| Formula | Symmetry | System | Functional | Remark | Result |
|---|---|---|---|---|---|
| In₅FeTi | #123 | - | DFT (r2SCAN) | - | K0 70 GPa |
| Ba2ZnN2 | I4/mmm | - | hybrid DFT (HSE06) | - | valence band complexity factor Nv*K* from HSE06 1.1; minimum effective mass of holes over all directions at the HSE06 level 0.63 m₀; mh* in the heaviest direction (HSE06) 2.29 m₀; minimum vertical separation between the two highest valence bands near the VBM (HSE06) 0.12 eV; assured Nv*K* for holes (HSE06) 1.1; assured DOS mass md* for holes from HSE06 0.88 m₀ |
| Ag₃AsS₄ | #218 | - | DFT (r2SCAN) | has imaginary modes | εs 13.7 |
| Fe₃W₂P | #194 | - | DFT (r2SCAN) | - | shear modulus 119 GPa; Young's modulus of elasticity 307 GPa; lateral contraction ratio ν 0.29; density 12.6 g/cm^3; hydrostatic bulk modulus 239 GPa; universal anisotropy 0.09 |
| TaVO4 | I41md | - | r²SCAN+U | - | m(V) 1.54 μ_B |
| beta-Mo₂N | - | - | PBE+U | - | C33 274 GPa; C44 81.9 GPa; C66 77.6 GPa |
| Sr2ScIr4Ge3 | P-4m2 | neutral Ir interstitial, 30-atom cell, from the pure elements | rMS-RPBEl | doubtful: it includes the strain energy of another functional's geometry | ΔEf 1.91 eV |
| RhRuHfSc | #99 | - | DFT (r2SCAN) | - | absorption cross section per unit volume of a small sphere in water from 400 to 700 nm 15 μm²/μm³; absorption cross section per unit volume of a small sphere in water from 700 to 1350 nm 5.0 μm²/μm³ |